Simulation summary

1. FrCmPo2 (R-3m): r2SCAN+rVV10 conduction-band effective mass parallel to the ab plane 0.48 m0, electron effective mass along c 0.83 m0
2. uranium(IV) phosphite (P-3m1): r2SCAN+rVV10 conduction-band effective mass parallel to the ab plane 7.2 m0
3. RbKRhCl6 (P312): r2SCAN+rVV10 conduction-band effective mass parallel to the ab plane 12 m0, electron effective mass along c 21 m0
4. Cs3LaTm2Te6 (C2/m): r2SCAN+rVV10 electron effective mass along a direction 3° from the reciprocal axis c* 0.60 m0, electron effective mass perpendicular to that direction 0.45 m0
5. CaMn(SeO4)2 (I-4m2): r2SCAN+U conduction-band effective mass parallel to the ab plane 0.55 m0, electron effective mass along c 0.43 m0
6. RbCdAuS2 (Pcca): r2SCAN+rVV10 electron effective mass along a 0.37 m0, electron effective mass along b 0.40 m0, electron effective mass along c 0.51 m0
7. cadmium indium selenide (I-42m): r2SCAN+rVV10 conduction-band effective mass parallel to the ab plane 0.15 m0, electron effective mass along c 0.16 m0 [expt.: CdIn2Se4 (phase not stated): electron mass = 0.15 m_e]
8. Dy3Si3O10F (P21/c): DFT-r2SCAN electron mass 19° off the a-axis 0.57 m0, electron effective mass perpendicular to that direction 0.51 m0
9. Co3O2(BO3) (Pbam): r2SCAN+U electron effective mass along b 0.85 m0, electron effective mass along c 4.1 m0, electron effective mass along a 4.3 m0
10. NaMnGeF5 (C2/c): r2SCAN+U electron effective mass along c 0.72 m0
11. NaRaY(BO3)2 (R-3): DFT-r2SCAN conduction-band effective mass parallel to the ab plane 0.53 m0, electron effective mass along c 0.41 m0
12. zirconium diselenide (R-3m): r2SCAN+rVV10 conduction-band effective mass parallel to the ab plane 0.37 m0, electron effective mass along c 0.78 m0
13. CsCuBrCl (Cmcm): r2SCAN+rVV10 electron effective mass along a 0.26 m0, electron effective mass along b 0.41 m0, electron effective mass along c 0.43 m0
14. Sr2PtRhO6 (C2/m): DFT-r2SCAN electron effective mass along a direction 2° from the reciprocal axis c* 8.4 m0, electron effective mass along b 14 m0, electron mass 2° off the a-axis 22 m0
15. RbCeS2 (R-3m): r2SCAN+rVV10 conduction-band effective mass parallel to the ab plane 2.8 m0, electron effective mass along c 1.9 m0
16. K2MoH7 (C2/c): DFT-r2SCAN electron effective mass along c 0.55 m0, electron effective mass along b 28 m0